Calculated properties

Task: estimate the HSEsol result for MgCd3Zn8Te12 [P1, #1].
Answer: cell volume (24 atoms) 714.0 Å³